{"formula": "Li4OsO5", "sg": "I4/m", "xc": "r2SCAN", "⟨q_Bader⟩(Li) [e]": 0.90, "⟨q_Bader⟩(Os) [e]": 2.54, "⟨q_Bader⟩(O) [e]": -1.23}
{"formula": "titanium niobium telluride (TiNb2Te4)", "sg": "C2/m, #12", "xc": "r2SCAN", "⟨q_Bader⟩(Ti) [e]": 1.34, "⟨q_Bader⟩(Nb) [e]": 1.03, "⟨q_Bader⟩(Te) [e]": -0.85}
{"formula": "Mg2SCl2", "sg": "P-3m1", "xc": "r2SCAN+rVV10", "⟨q_Bader⟩(Mg) [e]": 1.72, "⟨q_Bader⟩(S) [e]": -1.70, "⟨q_Bader⟩(Cl) [e]": -0.87}
{"formula": "magnesium indium tin selenide (MgIn4SnSe8)", "sg": "R3m, #160", "xc": "r2SCAN+rVV10", "⟨q_Bader⟩(Mg) [e]": 1.65, "⟨q_Bader⟩(In) [e]": 1.22, "⟨q_Bader⟩(Sn) [e]": 1.03, "⟨q_Bader⟩(Se) [e]": -0.95}
{"formula": "La3Pd2Zn4 intermetallic", "sg": "C2/m, #12", "xc": "r2SCAN", "⟨q_Bader⟩(La) [e]": 1.44, "⟨q_Bader⟩(Pd) [e]": -1.22, "⟨q_Bader⟩(Zn) [e]": -0.47}
{"formula": "C8H4FN3O3", "sg": "P-1, #2", "xc": "r2SCAN+rVV10", "⟨q_Bader⟩(C) [e]": 0.52, "⟨q_Bader⟩(H) [e]": 0.25, "⟨q_Bader⟩(O) [e]": -0.73, "⟨q_Bader⟩(N) [e]": -0.77, "⟨q_Bader⟩(F) [e]": -0.67}
{"formula": "BaAu2", "sg": "P6/mmm", "xc": "r2SCAN", "⟨q_Bader⟩(Ba) [e]": 1.38, "⟨q_Bader⟩(Au) [e]": -0.69}
{"formula": "C5H7N3", "sg": "P212121", "xc": "r2SCAN+rVV10", "⟨q_Bader⟩(C) [e]": 0.39, "⟨q_Bader⟩(H) [e]": 0.28, "⟨q_Bader⟩(N) [e]": -1.30}
{"formula": "FePd9Ga2 intermetallic", "sg": "P4/mmm, #123", "xc": "r2SCAN", "⟨q_Bader⟩(Fe) [e]": 0.86, "⟨q_Bader⟩(Pd) [e]": -0.25, "⟨q_Bader⟩(Ga) [e]": 0.68}
{"formula": "sodium copper titanium selenide (NaCu3TiSe4)", "sg": "P-43m, #215", "xc": "r2SCAN", "⟨q_Bader⟩(Na) [e]": 0.85, "⟨q_Bader⟩(Cu) [e]": 0.38, "⟨q_Bader⟩(Ti) [e]": 1.60, "⟨q_Bader⟩(Se) [e]": -0.90}
{"formula": "CaTiPt2Ga2", "sg": "P-3m1", "xc": "r2SCAN", "⟨q_Bader⟩(Ca) [e]": 1.45, "⟨q_Bader⟩(Ti) [e]": 1.52, "⟨q_Bader⟩(Pt) [e]": -1.65, "⟨q_Bader⟩(Ga) [e]": 0.17}
{"formula": "ordered Mg0.5Cd0.5S", "sg": "Pna2_1, #33", "xc": "r2SCAN", "⟨q_Bader⟩(Mg) [e]": 1.68, "⟨q_Bader⟩(Cd) [e]": 0.95, "⟨q_Bader⟩(S) [e]": -1.31}